Simulation summary

Formula  Symmetry  Functional  Result
Ba3Fe2TiO9  P63mc  r2SCAN+U  hole mass (in the ab plane) 2.9 m_e; hole mass (along c) 13 m_e
DL-alanine (C3H7NO2)  -  r2SCAN+rVV10  hole mass (along c) 4.3 m_e; hole mass (along a) 4.6 m_e; hole mass (along b) 7.8 m_e
Tl4Pm3BiS8  R-3m  r2SCAN+rVV10  hole mass (in the ab plane) 0.52 m_e; hole mass (along c) 0.25 m_e
FrBe2(BO3)F2  R32  r²SCAN  hole mass (in the ab plane) 2.5 m_e
KCu2IBrCl  P21/m  r2SCAN+rVV10  hole mass (at 2° from c) 2.7 m_e; hole mass (along b) 5.2 m_e; hole mass (at 2° from the normal to the bc plane) 33 m_e
Ba2ScCl7  P21  r2SCAN+rVV10  hole mass (at 8° from a) 3.5 m_e; hole mass (along b) 13 m_e; hole mass (at 8° from the normal to the ab plane) 13 m_e
LaTiF7  P21/c  r²SCAN  hole mass (along b) 5.3 m_e
Zr2Pd2AlBi  I-42d  r²SCAN  hole mass (in the ab plane) 1.3 m_e; hole mass (along c) 1.7 m_e
C12H10O2S2  P21/c  r2SCAN+rVV10  hole mass (along b) 32 m_e
C5H7NO3  Fdd2  r2SCAN+rVV10  hole mass (along c) 6.9 m_e; hole mass (along b) 16 m_e
γ-SeO2  -  r2SCAN+rVV10  hole mass (along c) 3.7 m_e; hole mass (along b) 4.5 m_e; hole mass (along a) 5.1 m_e
1T-HfS2  P-3m1  r2SCAN+rVV10  hole mass (in the ab plane) 2.6 m_e; hole mass (along c) 0.33 m_e
ZnPd3O6  Cmmm  r²SCAN  hole mass (along c) 0.52 m_e; hole mass (along a) 3.6 m_e; hole mass (along b) 16 m_e
Rb2PbCe2S6  C2/m  r2SCAN+rVV10  hole mass (along a) 2.5 m_e; hole mass (along b) 3.8 m_e
CsAlGeO4  Imm2  r²SCAN  hole mass (along a) 6.7 m_e; hole mass (along c) 10 m_e
Ba3Sc4O9  R-3  r²SCAN  hole mass (in the ab plane) 1.4 m_e; hole mass (along c) 4.5 m_e
Na2PdSnF8  P-1  r²SCAN  hole mass (at 5° from c) 8.6 m_e; hole mass (at 11° from a) 20 m_e; hole mass (at 9° from the normal to the ac plane) 26 m_e
MnFe3(PO4)4  Pm  r2SCAN+U  hole mass (along b) 0.62 m_e; hole mass (along a) 5.7 m_e
Li4CdO3  R-3m  r²SCAN  hole mass (in the ab plane) 1.5 m_e; hole mass (along c) 6.3 m_e
ZrSnTe3  Pnma  r2SCAN+rVV10  hole mass (along b) 0.50 m_e; hole mass (along a) 0.85 m_e; hole mass (along c) 3.4 m_e
C9H10O4  P-1  r2SCAN+rVV10  hole mass (at 9° from [110]) 3.4 m_e; hole mass (at 17° from [1−1−1]) 6.6 m_e; hole mass (at 20° from [101]) 9.2 m_e
C12H17Cl2N2O3Re  P1  r2SCAN+rVV10  hole mass (at 10° from [111]) 16 m_e
Zn2OF2  Ibam  r²SCAN  hole mass (along c) 0.40 m_e; hole mass (along b) 14 m_e; hole mass (along a) 33 m_e
Ga3O3N  R-3m  r²SCAN  hole mass (in the ab plane) 1.9 m_e; hole mass (along c) 14 m_e